First-principles data

r2SCAN-L run on IrCuK2H6 (P-3m1) finished: cell volume (Z = 1) = 137.0 Å³
GGA-PBEsol run on Mg3As2 (C2/m) finished: cell volume = 210.2 Å³, number of formula units Z = 2
PET-OMat-S (machine-learned potential) run on Sn2Ni4LuLa3 (Amm2) finished: cell volume = 432.2 Å³, number of atoms in the cell = 20
r²SCAN run on RuCoTaMg (F-43m) finished: cell volume = 229.0 Å³, number of formula units Z = 4, volume per atom = 14.31 Å³
DFT-LDA run on GaIn3PSb3 (Pmm2) finished: cell volume (8 atoms) = 235.8 Å³
r²SCAN run on LiAu3Al5 (Imm2) finished: cell volume (18 atoms) = 326.3 Å³
PET-OMAD-S (machine-learned potential) run on IrAsTe (Pmn21) finished: cell volume (6 atoms) = 123.2 Å³
r²SCAN run on LaAu4 (I4/mmm) finished: cell volume = 217.4 Å³, number of atoms in the cell = 10, volume per atom = 21.74 Å³
SevenNet-0 (machine-learned potential) run on zinc blende SrO finished: cell volume (8 atoms) = 178.9 Å³
r2SCAN+D3(BJ) run on Sn3S5Te (P31m) finished: cell volume (9 atoms) = 224.2 Å³
SevenNet-l3i5 (machine-learned potential) run on SnGeSiCO8 (Imm2) finished: cell volume = 308.4 Å³, number of atoms in the cell = 24
DFT-LDA run on H4SnP2F2 (C2/m) finished: cell volume = 238.8 Å³, number of atoms in the cell = 18